Computed values

## triclinic C₇H₂₀ClO₂PSi₂ (P-1)
r2SCAN+rVV10 results
bulk over shear modulus: 2.12
longitudinal sound speed: 3.12 km/s
transverse sound speed: 1.68 km/s
mean sound speed: 1.88 km/s
Debye temperature: 262 K
minimum lattice thermal conductivity: 0.79 W/(m K)

## orthorhombic UNb₂O₇ (Cmcm)
r2SCAN+U results
bulk over shear modulus: 3.24
longitudinal sound speed: 6.34 km/s
transverse sound speed: 2.97 km/s
mean sound speed: 3.34 km/s
Debye temperature: 422 K
minimum lattice thermal conductivity: 1.2 W/(m K)

## La2RhGa (P21/m)
r2SCAN results
remark: metallic, and in good metals electrons carry most of the heat
bulk over shear modulus: 4.01
longitudinal sound speed: 3.20 km/s
transverse sound speed: 1.39 km/s
mean sound speed: 1.57 km/s
Debye temperature: 157 K
minimum lattice thermal conductivity: 0.38 W/(m K)

## Ni12Ga3Si (P4/mmm)
r2SCAN results
remark: metallic, and in good metals electrons carry most of the heat
bulk over shear modulus: 2.14
longitudinal sound speed: 6.19 km/s
transverse sound speed: 3.32 km/s
mean sound speed: 3.71 km/s
Debye temperature: 498 K
minimum lattice thermal conductivity: 1.5 W/(m K)